Calculated properties

crystal, symmetry, case, method, "HSE06 barrier height min(Φ_e, Φ_h) from TiO2 (rutile) [eV]", HSE06 valence band offset E_v(rutile TiO2) − E_v(material) [eV], HSE06 conduction band offset at the most stable surface relative to rutile TiO2 [eV]
La2O2Te, I4/mmm, (103) face, "band alignment (HSE06, as a correction to r2SCAN+rVV10)", -3.80, -3.80, 3.31